DFT results

ErSeI (Pmmn) by r²SCAN+D3(BJ) (remark: not the ground state) -> unit-cell volume 207.3 Å³, number of formula units Z 2